HfGe2BiO8 [I-4m2]
functional: r2SCAN
formation energy: -2.1 eV/atom

orthorhombic InTa2Se2S2 [#44]
functional: r2SCAN
formation energy: -1.0 eV/atom